## Ba2Sr2CaO5 [Cm]
r2SCAN+D3(BJ) results
formation enthalpy: -2.94 eV/atom